DFT results

DFT-r2SCAN gives Ca3ZnO4 (Cmmm) a computed band-gap energy of 3.68 eV. DFT-r2SCAN gives Mo<sub>2</sub>C (R-3m) a distance between the nearest molybdenum and carbon atoms of 2.11 Å. DD-r2SCANH predicts that Al<sub>10</sub>Si<sub>2</sub>O<sub>19</sub> (Pm) has a computed band-gap energy of 8.15 eV. DFT-r2SCAN predicts that Y2AgAl (P4/mmm) has a Bader partial charge averaged over Y sites of 1.48 e, a Bader partial charge averaged over Ag sites of -1.46 e and a Bader partial charge averaged over Al sites of -1.51 e. DFT-HSE06 gives a pair made of a N dopant on an O site and a Zn-on-Ga antisite in ZnGaInO<sub>4</sub> (P2/m) (ordered alloy structure) (remark: N_O–Zn_Ga(+3) may not be converged; the host may rearrange around N_O–Zn_Ga(+2)) a (+3/+2) triple donor level above the valence band of 1.42 eV and a (+3/+2) triple donor level below the conduction band of 1.56 eV. r2SCAN+U+rVV10 gives CoCs<sub>3</sub>Cl<sub>7</sub> (P2<sub>1</sub>/c) an atomic volume of 30.1 Å³/atom. DFT-r2SCAN predicts that Ti3Bi (P21/m) has an orbital-resolved DOS at E<sub>F</sub> for Ti 3d (eV⁻¹ per Ti atom) of 1.21, an orbital-resolved DOS at E<sub>F</sub> for Bi 6s (eV⁻¹ per Bi atom) of 0.013 and an orbital-resolved DOS at E<sub>F</sub> for Bi 6p (eV⁻¹ per Bi atom) of 0.11. DFT-HSE06 predicts that Bi<sub>2</sub>HfCa (R3m) has a computed SOC-corrected band gap of 0.00 eV. DFT-HSE06 gives CdCaTl<sub>2</sub>Cl<sub>6</sub> (P4mm) a computed minimum direct energy gap of 5.31 eV, a computed SOC-corrected band gap of 4.98 eV and a computed direct band gap with SOC of 5.01 eV. WC gives PbSrSO<sub>6</sub> (P312) a lowest Γ-point phonon frequency excluding acoustic modes (imaginary reported as negative) of 64.43 1/cm. DFT-r2SCAN gives RuCo2NiRh2Al6 (Pmm2) an atomic volume of 12.4 Å³/atom. r2SCAN+rVV10 shifted to the HSE06 gap predicts that Tl3At2Br (Immm) has a computed optical absorption onset relative to E<sub>g</sub> of 0.10 eV, an E<sub>onset</sub> (direct absorption, α = 10/μm) of 3.03 eV, a direct optical absorption coefficient α at λ = 589 nm of 0.00 per μm and a η<sub>max</sub> of an ideal 0.5 μm thick solar cell (direct transitions only) of 15.5 %. vdW-DF-C09 predicts that Cd<sub>4</sub>S<sub>3</sub>Se (Pmm2) has a density of electronic states g(E) within roughly 0.2 eV on either side of the Fermi level of 0.029 states/eV per atom. DFT-r2SCAN gives Zn<sub>2</sub>Rh<sub>5</sub>Ti (I4/mmm) a spectral width of the indefinite-permittivity range of 0.00 eV and an average interband dielectric loss factor ε″ over the 800–2500 nm band of 60. DFT-r2SCAN predicts that CuBeGe<sub>2</sub>As<sub>4</sub> (I-42m) has a lowest Γ-point phonon frequency excluding acoustic modes (imaginary reported as negative) of 89.87 1/cm. DFT-PBEsol predicts that LiK<sub>2</sub>Rb<sub>3</sub>As<sub>2</sub> (R-3m) (lattice parameters set to Rb<sub>3</sub>K<sub>2</sub>LiSb<sub>2</sub> values) has a computed lowest direct bandgap of 0.323 eV. DFT-r2SCAN gives Al<sub>3</sub>Ag (R-3m) an unscreened Drude plasma frequency ħω_p of 9.39 eV, a lowest principal unscreened plasma frequency of 9.27 eV, an energy of the lowest-lying plasmon of 14.79 eV, a localized surface plasmon resonance quality factor −ε<sub>1</sub>/ε<sub>2</sub> at 633 nm of 1.2, a percentage of solar radiation absorbed by an opaque slab of 16 % and a T<sub>lum</sub> (film thickness 10 nm) of 11 %. r2SCAN+rVV10 predicts that the 99Ru Mössbauer spectrum of RuH2Cl6 (C2/c) has an isomer shift (IS) at the Ru site relative to Ru metal of -0.39 mm/s, an eQV_zz(Ru) of 1.15 mm/s, a V<sub>zz</sub>(Ru) of 14.8 ×10²¹ V/m² and an EFG asymmetry parameter η at the Ru site of 0.30. r2SCAN+rVV10 with dielectric-dependent hybrid r2SCAN band edges predicts that a tetragonal ZnGeAs<sub>2</sub> (100)/cubic ZnSe (100) junction, lattice match 2 (remark: not checked against measurements) has a hole barrier from ZnGeAs<sub>2</sub> into ZnSe of 1.53 eV and an electron barrier from ZnSe into ZnGeAs<sub>2</sub> of -0.24 eV. DFT-r2SCAN gives a (010) slab of Ti<sub>5</sub>B<sub>6</sub> (Cmmm) (terminated by Ti over B and B) a vacuum work function of 3.67 eV. r2SCAN+rVV10 predicts that Tm<sub>2</sub>ErRb<sub>3</sub>Te<sub>6</sub> (C2/m) has a ΔE<sub>f</sub> of -1.62 eV atom⁻¹. DFT-HSE06 gives SrNiF4 (P21/c) a clamped-ion dielectric permittivity ε(∞) of 2.26, a refractive index (RI) of 1.50, a refractive index anisotropy (Δn) of 0.029, a below-bandgap Fresnel reflectance of 0.040 and a high-frequency polarizability α<sub>∞</sub> of 5.76 Å³ per formula unit. DFT-PBEsol gives RhTa (P4/mmm) (remark: without LO-TO splitting) a highest Γ-point phonon frequency of 200 1/cm. r2SCAN shifted to the HSE06 gap predicts that BaInF5 (C2/c) has an E<sub>onset</sub> (direct absorption, α = 1/μm) of 7.67 eV, a computed optical absorption onset relative to E<sub>g</sub> of 0.41 eV, an E<sub>onset</sub> (direct absorption, α = 10/μm) of 8.18 eV, a direct optical absorption coefficient α at λ = 589 nm of 0.00 per μm and a η<sub>max</sub> of an ideal 0.5 μm thick solar cell (direct transitions only) of 0.0 %.